When monoclinic SnPt₃Se₈ (C2/m, No. 12) is calculated with r²SCAN+D3(BJ) (remark: without LO-TO splitting), the top optical phonon is 236 cm-1.

We ran SevenNet-l3i5 (machine-learned potential) on monoclinic Sc₂AlNbO₇ (Cm, No. 8) (remark: without LO-TO splitting) and found that its top optical phonon is 951 cm-1.

When trigonal CaMn₂As₂ (P3̄m1, No. 164) is calculated with PBEsol (remark: not the ground state; without LO-TO splitting), the top optical phonon is 285 cm-1.

We ran r²SCAN on tetragonal MgPtPd₂ (P4/mmm, No. 123) ((001) plane strained biaxially by +1%) (remark: without LO-TO splitting) and found that its top optical phonon is 259 cm-1.

When monoclinic LuSbO₄ (P2/c, No. 13) is calculated with r²SCAN (remark: without LO-TO splitting), the top optical phonon is 763 cm-1.

We ran PBEsol on orthorhombic RbKCsTiOF₅ (Imm2, No. 44) (remark: without LO-TO splitting) and found that its top optical phonon is 841 cm-1.

We ran HSE06 on TaMn4Rh (F-43m) (remark: without LO-TO splitting) and found that its top optical phonon is 200 cm-1.

We ran r²SCAN on hexagonal La₂LuScO₆ (P6̄m2, No. 187) (remark: without LO-TO splitting) and found that its top optical phonon is 650 cm-1.

When hexagonal YNiCu (P6̄m2, No. 187) is calculated with PBEsol (remark: without LO-TO splitting), the top optical phonon is 247 cm-1.

When MoTi4N5 (I4/mmm) is calculated with PBEsol (remark: without LO-TO splitting), the top optical phonon is 598 cm-1.

When cubic Ba₂ScTiO₆ (Fm3̄m, No. 225) is calculated with r²SCAN (remark: without LO-TO splitting), the top optical phonon is 729 cm-1.

We ran PBEsol on tetragonal CdSnZn₂Te₄ (I4̄, No. 82) (remark: without LO-TO splitting) and found that its top optical phonon is 178 cm-1.

When triclinic Au₂Hg₂Sc₂TeS₅ (P1, No. 1) is calculated with PET-OMAD-S (machine-learned potential) (remark: without LO-TO splitting), the top optical phonon is 356 cm-1.

When monoclinic LuInNb₂O₈ (Cm, No. 8) is calculated with PBEsol (remark: without LO-TO splitting), the top optical phonon is 866 cm-1.

When monoclinic MgMnSi₂O₆ (C2/c, No. 15) is calculated with r²SCAN+U (remark: without LO-TO splitting), the top optical phonon is 1054 cm-1.

We ran r²SCAN+D3(BJ) on trigonal SbSe (P3̄m1, No. 164) (with the lattice vectors of SbS) (remark: without LO-TO splitting) and found that its top optical phonon is 219 cm-1.